r2SCAN+rVV10 gives Ba8Pt3Ag intermetallic [R-3m] a net spin magnetic moment including spin–orbit interaction of 0.41 μB per formula unit.
r2SCAN+rVV10 gives Y6PdBi2 intermetallic [P-62m] a net spin magnetic moment including spin–orbit interaction of 4.58 μB per formula unit.
r2SCAN+rVV10 gives LaMgSb2 (lanthanum magnesium antimonide) [P4/nmm] a net spin magnetic moment including spin–orbit interaction of 0.37 μB per formula unit.
r2SCAN+U gives K3MgPu2O9 (potassium magnesium plutonium oxide) [Cm] a net spin magnetic moment including spin–orbit interaction of 0.91 μB per formula unit.
DFT-r2SCAN gives K4BiPu3O12 [I4/mmm] a net spin magnetic moment including spin–orbit interaction of 4.71 μB per formula unit.
r2SCAN+U predicts that KU2O6 (potassium uranium oxide) [F-43m] has a net spin magnetic moment including spin–orbit interaction of 0.94 μB per formula unit.
DFT-r2SCAN predicts that La8GaSn2 intermetallic [C2/m] has a net spin magnetic moment including spin–orbit interaction of 0.77 μB per formula unit.
DFT-r2SCAN gives U2N3H [C2/m] a net spin magnetic moment including spin–orbit interaction of 1.70 μB per formula unit.
DFT-r2SCAN predicts that W3MoMn8 intermetallic [P3m1] has a net spin magnetic moment including spin–orbit interaction of 0.42 μB per formula unit.
r2SCAN+rVV10 predicts that Ba3CuAu intermetallic [C2/m] has a net spin magnetic moment including spin–orbit interaction of 0.20 μB per formula unit.
DFT-r2SCAN predicts that HfZr3N2 (hafnium zirconium nitride) [P-3m1] has a net spin magnetic moment including spin–orbit interaction of 0.71 μB per formula unit.
DFT-r2SCAN gives Hf2TaFe5B2 (hafnium tantalum iron boride) [P4/mbm] a net spin magnetic moment including spin–orbit interaction of 1.14 μB per formula unit.